Calculated properties

Ho2Mo3Si4 (P21/c) / r2SCAN / unit cell volume 298.4 Å³ / number of formula units Z 2
nickel tantalum oxide (Ni₄Ta₂O₉) (P3̄c1) / r2SCAN / unit cell volume (Z = 2) 314.1 Å³
Ca3 O1 Si1 (Imma) / PBEsol / unit cell volume 406.5 Å³ / number of formula units Z 4
C1 N2 Nb3 Ti1 (Immm) / r²SCAN+rVV10 / unit cell volume 166.0 Å³ / number of formula units Z 2
platinum (Fm3̄m) / GFN1-xTB (tight binding) / unit cell volume (4 atoms) 69.13 Å³
bismuth rhodium iodide (BiRhI₆) (C2) / r²SCAN+D3(BJ) / unit cell volume 621.1 Å³ / number of atoms in the cell 16 / volume per atom 38.82 Å³
Hf1 Pt1 Se3 Te1 (Cm) / r²SCAN+D3(BJ) / unit cell volume (24 atoms) 599.3 Å³
Al1 As2 B1 Ga1 P1 (C2) / HSE06 / unit cell volume 448.6 Å³ / number of formula units Z 4 / volume per atom 18.69 Å³
sodium tin magnesium telluride (Na₂SnMg₂Te₄) (C2/m) / r2SCAN / unit cell volume (18 atoms) 583.3 Å³
Ag1 H6 Ir1 K1 Rb1 (F4̄3m) / r²SCAN+SOC / unit cell volume 549.4 Å³ / number of formula units Z 4
titanium dioxide (C2/m) / r2SCAN / unit cell volume (60 atoms) 696.0 Å³ / volume per atom 11.60 Å³
SRO (I4/mcm) / r2SCAN / unit cell volume (Z = 4) 243.8 Å³ / volume per atom 12.19 Å³